DFT-r2SCAN run on tetragonal MnNi₂Rh in #123 finished: Ni quadrupolar coupling magnitude = 3.96 MHz, frequency of the uppermost Ni NQR line = 1.99 MHz, rhodium electric field gradient (V_zz) = -3.30 ×10²¹ V/m², (V_xx − V_yy)/V_zz at the Rh site = 0.00
DFT-r2SCAN run on tetragonal Ca₂TiPt₇P₃ in #119 finished: Ti quadrupolar coupling magnitude = 2.24 MHz, frequency of the uppermost Ti NQR line = 0.479 MHz
DFT-r2SCAN run on orthorhombic Nb₂VRu₅ in #55 finished: V quadrupolar coupling magnitude = 4.18 MHz, frequency of the uppermost V NQR line = 0.868 MHz
r²SCAN+rVV10 run on trigonal zirconium phosphite (Zr(HPO₃)₂) in #164 finished: O quadrupolar coupling magnitude = 5.38 MHz, frequency of the uppermost O NQR line = 1.61 MHz
r²SCAN+rVV10 run on monoclinic BaSrNi in #11 finished: Sr quadrupolar coupling magnitude = 32.4 MHz, frequency of the uppermost Sr NQR line = 5.23 MHz, nickel electric field gradient (V_zz) = -1.52 ×10²¹ V/m², (V_xx − V_yy)/V_zz at the Ni site = 0.79, Ni quadrupolar coupling magnitude = 5.95 MHz, frequency of the uppermost Ni NQR line = 3.27 MHz
r²SCAN+U run on trigonal Sr₃MnHf₂O₉ in #164 finished: Hf quadrupolar coupling magnitude = 138 MHz, frequency of the uppermost Hf NQR line = 29.5 MHz
r²SCAN+rVV10 run on monoclinic RbBiZnSe₃ in #11 finished: Bi quadrupolar coupling magnitude = 86.7 MHz, frequency of the uppermost Bi NQR line = 14.3 MHz, zinc electric field gradient (V_zz) = -2.00 ×10²¹ V/m², (V_xx − V_yy)/V_zz at the Zn site = 0.53, Zn quadrupolar coupling magnitude = 5.89 MHz, frequency of the uppermost Zn NQR line = 1.69 MHz
DFT-r2SCAN run on hexagonal Gd₃AlVS₇ in #173 finished: Al quadrupolar coupling magnitude = 0.673 MHz, frequency of the uppermost Al NQR line = 0.202 MHz, vanadium electric field gradient (V_zz) = -0.80 ×10²¹ V/m², (V_xx − V_yy)/V_zz at the V site = 0.09, V quadrupolar coupling magnitude = 1.01 MHz, frequency of the uppermost V NQR line = 0.216 MHz
DFT-r2SCAN run on Ti2TaBi in P4/mmm finished: Ta quadrupolar coupling magnitude = 2405 MHz, frequency of the uppermost Ta NQR line = 515 MHz, bismuth electric field gradient (V_zz) = 2.57 ×10²¹ V/m², (V_xx − V_yy)/V_zz at the Bi site = 0.00, Bi quadrupolar coupling magnitude = 26.2 MHz, frequency of the uppermost Bi NQR line = 4.37 MHz
DFT-r2SCAN run on CuMnOSe in P4/nmm finished: Mn quadrupolar coupling magnitude = 11.2 MHz, frequency of the uppermost Mn NQR line = 3.32 MHz, oxygen electric field gradient (V_zz) = -9.38 ×10²¹ V/m², (V_xx − V_yy)/V_zz at the O site = 0.02, O quadrupolar coupling magnitude = 5.80 MHz, frequency of the uppermost O NQR line = 1.74 MHz
r²SCAN+rVV10 run on orthorhombic Ba₃ZnIn in #63 finished: In quadrupolar coupling magnitude = 30.2 MHz, frequency of the uppermost In NQR line = 5.02 MHz
r²SCAN+rVV10 run on monoclinic InGaBi in #11 finished: Ga quadrupolar coupling magnitude = 19.4 MHz, frequency of the uppermost Ga NQR line = 10.3 MHz, bismuth electric field gradient (V_zz) = -23.5 ×10²¹ V/m², (V_xx − V_yy)/V_zz at the Bi site = 0.18, Bi quadrupolar coupling magnitude = 239 MHz, frequency of the uppermost Bi NQR line = 39.8 MHz
r²SCAN+rVV10 run on rhombohedral ordered Cs₀.₅Na₀.₅AlCl₄ in #148 finished: Na quadrupolar coupling magnitude = 0.141 MHz, frequency of the uppermost Na NQR line = 0.070 MHz, aluminum electric field gradient (V_zz) = 0.00 ×10²¹ V/m²
r²SCAN+rVV10 run on triclinic C₁₂H₁₄Cl₂N₂O₈ in #2 finished: Cl quadrupolar coupling magnitude = 0.755 MHz, frequency of the uppermost Cl NQR line = 0.396 MHz
DFT-r2SCAN run on tetragonal AgCu₂GeS₄ in #121 finished: S quadrupolar coupling magnitude = 20.2 MHz, frequency of the uppermost S NQR line = 10.1 MHz
DFT-r2SCAN run on monoclinic CuZnF₅ in #14 finished: Zn quadrupolar coupling magnitude = 17.0 MHz, frequency of the uppermost Zn NQR line = 4.87 MHz
DFT-r2SCAN run on Ca2Pd4AlGe3 in P-4m2 finished: Al quadrupolar coupling magnitude = 5.27 MHz, frequency of the uppermost Al NQR line = 1.58 MHz
r²SCAN+rVV10 run on C9H6BrNO in C2/c finished: N quadrupolar coupling magnitude = 4.07 MHz, frequency of the uppermost N NQR line = 3.20 MHz, bromine electric field gradient (V_zz) = 74.3 ×10²¹ V/m², (V_xx − V_yy)/V_zz at the Br site = 0.11, Br quadrupolar coupling magnitude = 555 MHz, frequency of the uppermost Br NQR line = 278 MHz
DFT-r2SCAN run on tetragonal ordered Rb₀.₅K₀.₅MgH₃ in #123 finished: K quadrupolar coupling magnitude = 0.045 MHz, frequency of the uppermost K NQR line = 0.023 MHz, magnesium electric field gradient (V_zz) = -0.011 ×10²¹ V/m², (V_xx − V_yy)/V_zz at the Mg site = 0.00, Mg quadrupolar coupling magnitude = 0.055 MHz, frequency of the uppermost Mg NQR line = 0.016 MHz
r²SCAN+U run on trigonal MgInPuCl₆ in #163 finished: In quadrupolar coupling magnitude = 17.6 MHz, frequency of the uppermost In NQR line = 2.91 MHz, chlorine electric field gradient (V_zz) = -5.04 ×10²¹ V/m², (V_xx − V_yy)/V_zz at the Cl site = 0.15, Cl quadrupolar coupling magnitude = 9.95 MHz, frequency of the uppermost Cl NQR line = 4.99 MHz
DFT-r2SCAN run on orthorhombic SrPd₂Ag₂Al in #65 finished: Al quadrupolar coupling magnitude = 8.08 MHz, frequency of the uppermost Al NQR line = 2.15 MHz
r²SCAN+rVV10 run on RbK4CuAs2 in P63/mmc finished: Cu quadrupolar coupling magnitude = 50.4 MHz, frequency of the uppermost Cu NQR line = 25.2 MHz, arsenic electric field gradient (V_zz) = 0.51 ×10²¹ V/m², (V_xx − V_yy)/V_zz at the As site = 0.00, As quadrupolar coupling magnitude = 3.82 MHz, frequency of the uppermost As NQR line = 1.91 MHz
DFT-r2SCAN run on BaGdSi4N7 in P63mc finished: Gd quadrupolar coupling magnitude = 106 MHz, frequency of the uppermost Gd NQR line = 53.2 MHz
r²SCAN+rVV10 run on triclinic C₂₆H₂₂Br₂N₂O₂ in #2 finished: N quadrupolar coupling magnitude = 1.60 MHz, frequency of the uppermost N NQR line = 1.36 MHz, bromine electric field gradient (V_zz) = 6.48 ×10²¹ V/m², (V_xx − V_yy)/V_zz at the Br site = 0.26, Br quadrupolar coupling magnitude = 48.4 MHz, frequency of the uppermost Br NQR line = 24.4 MHz